Calculations on orthorhombic SrEuPt$_{2}$Ge$_{6}$ in Amm2, No. 38 with PBEsol+U+SOC (remark: another spin order may be lower) yield a magnetic moment of 6.94 μB per formula unit.

With DFT (r2SCAN), we obtain for rhombohedral CaS$_{2}$O$_{6}$ in R$\bar{3}$m, No. 166 a magnetic moment of 0.00 μB per formula unit.

With DFT (PBE), we obtain for tetragonal CuGaI$_{4}$ in I$\bar{4}$, No. 82 a magnetic moment of 0.00 μB per formula unit.

Calculations on tetragonal FeCo$_{2}$ in I4/mmm, No. 139 with DFT (r2SCAN) yield a magnetic moment of 6.56 μB per formula unit.

With DFT (r2SCAN), we obtain for trigonal PbZnO$_{2}$ in P$\bar{3}$m1, No. 164 a magnetic moment of 0.00 μB per formula unit.

With DFT (r2SCAN), we obtain for orthorhombic Cs$_{2}$InPaO$_{5}$ in Imma, No. 74 a magnetic moment of 0.00 μB per formula unit.

With DFT (PBEsol), we obtain for FePt2Hg in P4/mmm (remark: other calculations of this phase find no net moment) a magnetic moment of 3.55 μB per formula unit.

With DFT (r2SCAN), we obtain for tetragonal BaSr$_{2}$Cr$_{2}$O$_{6}$ in I4/mmm, No. 139 (remark: another spin order may be lower) a magnetic moment of 6.00 μB per formula unit.